First-principles data

## Ca2CuGe in P21/m
DFT-r2SCAN results
energy above hull: 93 meV/atom
cohesive energy: 3.44 eV/atom
states at Fermi level: 0.50 per eV per atom
unenhanced Sommerfeld coefficient: 4.68 mJ/(mol K²)
density: 3.68 g/cm³

## Cr₂Ni₃Pt₄ in C2/m
DFT-r2SCAN results
energy above hull: 53 meV/atom
cohesive energy: 5.08 eV/atom
states at Fermi level: 0.91 per eV per atom
unenhanced Sommerfeld coefficient: 19.26 mJ/(mol K²)
density: 14.7 g/cm³
formation energy with spin-orbit coupling: -0.225 eV/atom